First-principles data

NbSe2Cl2, isolated sheet, +2% uniaxial strain in its plane, at right angles to a shortest lattice vector by HSE → transverse strain in the plane -0.895 %